* Mg2 P4 Si1 Sn1 (I4̄, #82): GW (G₀W₀@r2SCAN) calculated minimum direct energy gap 2.57 eV, Z factor at the valence band edge 0.76, quasi-particle pole strength at the conduction band bottom 0.79, calculated energy gap including spin-orbit interaction 2.56 eV, calculated SOC-corrected minimum direct gap 2.56 eV
* K1 Pd1 S4 U2 (Cmcm, #63): r2SCAN convex hull distance ΔE_hull 15 meV atom⁻¹, cohesive energy 5.08 eV per atom, theoretical density 6.54 g/cm³, formation energy per atom including spin-orbit coupling -1.607 eV per atom
* Fe3 Mn4 N8 Zn1 (P4̄m2, #115), double counting: fixed, bands: r2scan, kelvin: 600, wavelength: 5000: r2SCAN+DMFT at 600 K with no U on the anions and a fixed double counting energy gap of the paramagnetic phase in the DMFT optical-response calculation 0.0 eV, reflectivity at 5000 nm (DMFT) 81 %, α(5000 nm) from DMFT 23.3 per μm, DMFT optical spectral weight below 0.5 eV relative to band theory 103 %, DMFT solar absorptance of a flat surface 37 %, visible light transmittance of a 10 nm metal film (DMFT) 29 %
* Pb2SnCdSe4 (Pm): r2SCAN hole effective mass (harmonic mean over directions) 0.454 m₀
* Ag3 Ge1 Mg4 (R3̄m, #166): r2SCAN modulus of elasticity in shear 23.4 GPa, Young's modulus E 62.8 GPa, Poisson's ratio 0.34, theoretical density 5.61 g/cm³, bulk modulus 66.8 GPa, universal anisotropy factor AU 3.4
* Ce1 Cl8 Na2 U1 (P2/m, #10): HSE06 calculated energy gap 2.52 eV
* Y7RhS5 (Cmcm): r2SCAN maximum ρλ over the transport axes 77.9 ×10⁻¹⁶ Ω m²
* In5 Sn1 Sr6 (Cmmm, #65): r2SCAN average volume of strontium atoms by Bader partitioning 21.8 Å^3, average volume of indium atoms by Bader partitioning 44.0 Å^3, average volume of tin atoms by Bader partitioning 48.9 Å^3
* Al8 Ce1 Cu4 (I4/mmm, #139): r2SCAN principal EFG component Vzz at the Cu site -2.29 ×10²¹ V/m², (Vxx − Vyy)/Vzz at the Cu site 0.54, size of the Cu NMR quadrupolar coupling CQ 12.2 MHz, highest nuclear quadrupole resonance frequency of copper 6.38 MHz
* Mg4 O5 V1 (I4/m, #87), start: r²SCAN: G₀W₀@r2SCAN r2SCAN+G0W0 band gap 3.58 eV, minimum direct quasiparticle gap within a single spin channel (G_0W_0, r²SCAN starting point) 3.58 eV, spin splitting of the conduction band edge (r2SCAN+G0W0) 0.00 eV, valence band edge spin splitting (G0W0 on r2SCAN) 0.00 eV
* YAu2Al4 (Pnma): r2SCAN Fermi-level DOS including spin-orbit effects 0.23 per eV per atom
* Nb1 O4 Si1 (I4₁/amd, #141), evaluated at temperature T = 300 K: r2SCAN cubic-to-harmonic force ratio in percent at classical thermal displacements 12, four-phonon percentage of the total scattering rate of heat-carrying phonons 5, wave-like tunneling share of κL in percent 2
* F1 Ta1 Ti1 (Cm, #8): r2SCAN+rVV10 Ti 3d orbital occupancy per atom 2.7, mean energy of the filled titanium 3d states measured from the Fermi level -1.72 eV, Ta 5d orbital occupancy per atom 4.1, mean energy of the filled tantalum 5d states measured from the Fermi level -1.87 eV, F 2p orbital occupancy per atom 5.6, mean energy of the filled fluorine 2p states measured from the Fermi level -7.66 eV
* Ba2 Mn1 O6 Te1 (Fm3̄m, #225): r2SCAN+U K0 128 GPa
* pseudo-orthorhombic CAS2, hole carriers: r2SCAN+SOC (remark: The holes are so heavy that they may hop rather than move in bands, which the calculation assumes) maximum power factor divided by relaxation time at room temperature 6.3 ×10¹⁰ W/(m K² s), maximum power factor divided by relaxation time at 600 K 8.3 ×10¹⁰ W/(m K² s), maximum power factor divided by relaxation time at 900 K 9.3 ×10¹⁰ W/(m K² s)
* γ-Zr(H₂PO₄)(PO₄)·2H₂O: r2SCAN+rVV10 b-axis hole mass mh,b 2.7 m₀, hole effective mass along a 14 m₀